| crystal | symmetry | functional | remark | total magnetic moment per formula unit [μB] |
|---|---|---|---|---|
| tetragonal Co5Ta3B2 | P4/mbm | GGA-PBE | - | 0.05 |
| tetragonal RuBaH8 | I422 | r²SCAN | - | 0.00 |
| orthorhombic VO2At | Cmcm | LDA | another spin order may be lower | 0.91 |
| cubic Al2PtLi | Fm-3m | GGA-PBEsol | - | 0.00 |
| hexagonal AcCl2F | P6_3/mmc | rev-vdW-DF2 | - | 0.00 |
| cubic Laves phase Pt2Nd | - | LDA | other calculations of this phase find no net moment | 3.34 |
| hexagonal GdSH | P6_3/mmc | r²SCAN | other calculations of this phase find no net moment | 7.00 |
| orthorhombic NbCaF7 | Pmmn | HSE | - | 0.00 |
| monoclinic YCa2F7 | C2/c | GGA-PBEsol | - | 0.00 |
| orthorhombic CdBaS2 | Pnma | r2SCAN+rVV10 | - | 0.00 |
| LiZnPS4 | I-4 | r²SCAN | - | 0.00 |
| orthorhombic TiCsOSe | Pmm2 | LDA | another spin order may be lower | 0.81 |
| rhombohedral CdPtNi4Mn4 | R-3m | r²SCAN | - | 19.37 |
| monoclinic TlAgSiP2 | C2/m | r²SCAN | - | 0.00 |
| ScZr4Te8 | R-3m | r²SCAN | - | 0.00 |
| U2NBiTe2 | P-4m2 | GGA-PBEsol | another spin order may be lower | 4.82 |
| tetragonal FeNdSi | P4/nmm | GGA-PBE | other calculations of this phase find no net moment | 3.34 |
| rock-salt GdN | - | r2SCAN0 | - | 7.0 |
| orthorhombic Ti2Au2AgLiO6 | Ama2 | r²SCAN | - | 0.00 |
| orthorhombic MgPbF4 | Cmc2_1 | r2SCAN+rVV10 | - | 0.00 |
| rhombohedral NbScPb2O6 | R3 | r²SCAN | - | 0.00 |
| tetragonal BaTeF | P4/nmm | r²SCAN | - | 0.00 |
| monoclinic BeCuTl2F6 | P2_1/m | r²SCAN | - | 1.0 |
| orthorhombic CoWO7Se | Cmc2_1 | r2SCAN+U+rVV10 | - | 0.00 |